[r2SCAN] Ca₆Ga₂O (101̄) in P2₁/c, No. 14, terminated by Ca over Ca and Ca: work function = 2.5 eV
[r2SCAN+SOC] LaRhAsF (101) in P4/nmm, No. 129, 10.9 Å thick: work function = 2.5 eV
[r2SCAN] B2 MgPd (110): work function = 4.1 eV
[r2SCAN] CrFe₆Ge (101) in P4/mmm, No. 123, terminated by a half layer of CrGe over 2 Fe: work function = 4.2 eV
[r2SCAN] MnCoGe (101̄2) in P3m1, No. 156, terminated by Co over Ge and 2 Mn: work function = 4.5 eV
[r2SCAN] ThAu₂Ge₂ (001) in I4/mmm, No. 139, terminated by a half layer of Au over Ge: work function = 4.1 eV
[r2SCAN] Sc₅As₄Se (011) in Immm, No. 71, terminated by Sc over As, Sc, As, Sc, As, Sc and As: work function = 3.1 eV
[r2SCAN] Mn₂FeCo₂ (001) in I4/mmm, No. 139: work function = 3.8 eV
[r2SCAN] Zr₃Ni₂PdAl₃ (0001) in P6̄2m, No. 189, terminated by Ni₂Al₃ over Zr₃Pd: work function = 4.3 eV
[r2SCAN] Mn₂CoGa (011) in Imm2, No. 44, terminated by Mn over Ga: work function = 3.8 eV
[r2SCAN] Sc₄Ir₃ (0001) in R3̄m, No. 166, 14.6 Å thick: work function = 2.9 eV
[PBEsol] Cr8Ru in I4/mmm, (110) surface, 6.0 Å film (remark: doubtful): work function = 5.0 eV
[r2SCAN] LuTiB4 in P6/mmm, (10-13) surface: work function = 3.3 eV
[HSE06] Y3Sb2Te, (10-10) film, about 11 Å thick ({211} on the underlying cubic axes), with Lu for the outermost Y: work function = 4.2 eV
[HSE06] ZrCoBC, (100)-oriented slab, thickness ≈ 10 Å, indices referred to the ordered cell: work function = 4.4 eV
[r2SCAN] Fe₃Co (101) in I4/mmm, No. 139, terminated by Fe over Co, Fe and Co: work function = 4.3 eV
[r2SCAN] TcP₃ (201) in Pnma, No. 62, terminated by P over P, P and P: work function = 4.9 eV
[r2SCAN] CaLaRh₂N₂ (101) in P4̄m2, No. 115, terminated by Rh over La: work function = 3.0 eV
[r2SCAN] TiV2Tc2 in I4/mmm, (114) surface: work function = 3.9 eV
[r2SCAN] Y2CoRu3 in R-3m, (01-12) surface, ending in CoRu over Y: work function = 4.0 eV
[PBEsol] TiSi2-type RuAl₂ (010), 10.0 Å thick: work function = 4.8 eV
[r2SCAN] Hf₂GaSb₃ (100) in P4̄m2, No. 115, terminated by a half layer of HfGaSb over HfSb₂: work function = 4.5 eV
[r2SCAN] La₃Co₂Al₃ (001) in C2/m, No. 12, terminated by La over Co: work function = 2.2 eV
[r2SCAN] Y₆PdZn₅ (100) in Immm, No. 71, terminated by Y₆PdZn₅ over Y₆PdZn₅: work function = 3.5 eV
[PBEsol] MgHfAs₂ (112̄0) in R3̄m, No. 166, 9.5 Å thick: work function = 4.5 eV
[PBEsol] Co₃AlSi₅ (110) in C2/c, No. 15, 9.7 Å thick: work function = 4.8 eV
[PBEsol] Sr3Ca4Zn in P4/mmm, (110) surface, 13.7 Å film: work function = 2.7 eV
[PBEsol] Ni₃B (011) in Pnma, No. 62, non-spin-polarized: work function = 4.9 eV
[r2SCAN] LaGe (021) in Cmcm, No. 63, terminated by La over Ge: work function = 2.2 eV
[r2SCAN] BaCu₅As₃ (112) in Cmcm, No. 63: work function = 4.2 eV
[PBEsol] TaV2Mo2C3 in I4/mmm, (114) surface: work function = 3.9 eV
[r2SCAN] MnBe₂ (101̄0) in P6₃/mmc, No. 194, terminated by a half layer of Be over 2 Be and Mn₂Be: work function = 4.8 eV